Calculated properties

crystal  space group  system  theory  remark  result
MgZnSnO4  Imma  electrons  HSE06 + SOC  -  maximum power factor per unit relaxation time (PF/τ) at 300 K 2.2 ×10¹⁰ W/(m K² s); maximum power factor per unit relaxation time (PF/τ) at 600 K 6.2 ×10¹⁰ W/(m K² s); maximum power factor per unit relaxation time (PF/τ) at 900 K 11 ×10¹⁰ W/(m K² s)
BaMg3Sn2  C2/m  holes  r2SCAN + SOC  The undoped crystal's own electrons and holes change the coefficient by 10 μV/K or more up to 10²¹ per cm³ at 300 K, up to 10²¹ at 600 K and up to 10²¹ at 900 K, and the second set's often at heavier doping and lower temperature too. Those values hang on the overlap, and on giving electrons and holes the same relaxation time. r2SCAN can close a real gap. HSE06 gives these bands no gap  maximum power factor per unit relaxation time (PF/τ) at 300 K 1.3 ×10¹⁰ W/(m K² s); maximum power factor per unit relaxation time (PF/τ) at 600 K 4.5 ×10¹⁰ W/(m K² s); maximum power factor per unit relaxation time (PF/τ) at 900 K 6.9 ×10¹⁰ W/(m K² s)
tetragonal CdZnSi2As4  I-4  p-type transport  HSE06 + SOC  -  maximum power factor per unit relaxation time (PF/τ) for Seebeck magnitudes ≥ 100 μV/K at 300 K 8.7 ×10¹⁰ W/(m K² s); maximum power factor per unit relaxation time (PF/τ) for Seebeck magnitudes ≥ 100 μV/K at 600 K 35 ×10¹⁰ W/(m K² s)
tetragonal AcOBr  P4/nmm  p-type transport  HSE06 + SOC  -  maximum power factor per unit relaxation time (PF/τ) for Seebeck magnitudes ≥ 100 μV/K at 300 K 7.6 ×10¹⁰ W/(m K² s)
tetragonal Ba2Zn3As2O2  I4/mmm  p-type transport  r2SCAN + SOC  The undoped crystal's own electrons and holes change the coefficient by 10 μV/K or more up to 10¹⁸ per cm³ at 600 K and up to 10¹⁹ at 900 K, and the second set's often at heavier doping and lower temperature too. Those values, of which some even have their sign reversed, hang on the gap, and on giving electrons and holes the same relaxation time. r2SCAN usually makes a gap too narrow. HSE06 gives these bands a gap of 0.96 eV  maximum power factor per unit relaxation time (PF/τ) at 300 K 7.0 ×10¹⁰ W/(m K² s); maximum power factor per unit relaxation time (PF/τ) at 600 K 22 ×10¹⁰ W/(m K² s); maximum power factor per unit relaxation time (PF/τ) at 900 K 38 ×10¹⁰ W/(m K² s)
cubic Cs2RbYF6  Fm-3m  n-type carriers  HSE06 + SOC  -  maximum power factor per unit relaxation time (PF/τ) at 300 K 2.9 ×10¹⁰ W/(m K² s); maximum power factor per unit relaxation time (PF/τ) at 600 K 8.0 ×10¹⁰ W/(m K² s); maximum power factor per unit relaxation time (PF/τ) at 900 K 14 ×10¹⁰ W/(m K² s)
LaAgTiO4  P4/nmm  holes  r2SCAN + SOC  -  maximum power factor per unit relaxation time (PF/τ) at 300 K 16 ×10¹⁰ W/(m K² s); maximum power factor per unit relaxation time (PF/τ) at 600 K 29 ×10¹⁰ W/(m K² s); maximum power factor per unit relaxation time (PF/τ) at 900 K 39 ×10¹⁰ W/(m K² s)
Ca3Si2P4  P21/c  holes  r2SCAN + SOC  The undoped crystal's own electrons and holes change the coefficient by 10 μV/K or more up to 10¹⁸ per cm³ at 900 K, and the second set's often at heavier doping and lower temperature too. Those values hang on the gap, and on giving electrons and holes the same relaxation time. r2SCAN usually makes a gap too narrow. HSE06 gives these bands a gap of 1.52 eV  maximum power factor per unit relaxation time (PF/τ) at 300 K 3.6 ×10¹⁰ W/(m K² s); maximum power factor per unit relaxation time (PF/τ) at 600 K 8.3 ×10¹⁰ W/(m K² s); maximum power factor per unit relaxation time (PF/τ) at 900 K 14 ×10¹⁰ W/(m K² s)
monoclinic Cu2CdSnTe3S  Cm  n-type carriers  r2SCAN + SOC  The undoped crystal's own electrons and holes change the coefficient by 10 μV/K or more up to 10¹⁸ per cm³ at 300 K, up to 10¹⁹ at 600 K and up to 10¹⁹ at 900 K, and the second set's often at heavier doping and lower temperature too. Those values hang on the gap, and on giving electrons and holes the same relaxation time. r2SCAN usually makes a gap too narrow. HSE06 gives these bands a gap of 0.62 eV  maximum power factor per unit relaxation time (PF/τ) at 300 K 2.7 ×10¹⁰ W/(m K² s); maximum power factor per unit relaxation time (PF/τ) at 600 K 9.2 ×10¹⁰ W/(m K² s); maximum power factor per unit relaxation time (PF/τ) at 900 K 18 ×10¹⁰ W/(m K² s)
tetragonal Tl2CdSnTe4  I-42m  p-type transport  r2SCAN + SOC  The undoped crystal's own electrons and holes change the coefficient by 10 μV/K or more up to 10¹⁸ per cm³ at 600 K and up to 10¹⁹ at 900 K, and the second set's often at heavier doping and lower temperature too. Those values, of which some even have their sign reversed, hang on the gap, and on giving electrons and holes the same relaxation time. r2SCAN usually makes a gap too narrow. HSE06 gives these bands a gap of 0.68 eV  maximum power factor per unit relaxation time (PF/τ) for Seebeck magnitudes ≥ 100 μV/K at 300 K 3.3 ×10¹⁰ W/(m K² s); maximum power factor per unit relaxation time (PF/τ) for Seebeck magnitudes ≥ 100 μV/K at 600 K 8.2 ×10¹⁰ W/(m K² s); maximum power factor per unit relaxation time (PF/τ) for Seebeck magnitudes ≥ 100 μV/K at 900 K 16 ×10¹⁰ W/(m K² s)
La5AgS8  I-4  electrons  r2SCAN + SOC  -  maximum power factor per unit relaxation time (PF/τ) at 300 K 3.7 ×10¹⁰ W/(m K² s); maximum power factor per unit relaxation time (PF/τ) at 600 K 9.8 ×10¹⁰ W/(m K² s); maximum power factor per unit relaxation time (PF/τ) at 900 K 18 ×10¹⁰ W/(m K² s)
Cs3Mg2Cl7  I4/mmm  electrons  r2SCAN + SOC  -  maximum power factor per unit relaxation time (PF/τ) at 300 K 2.8 ×10¹⁰ W/(m K² s); maximum power factor per unit relaxation time (PF/τ) at 600 K 7.2 ×10¹⁰ W/(m K² s); maximum power factor per unit relaxation time (PF/τ) at 900 K 11 ×10¹⁰ W/(m K² s)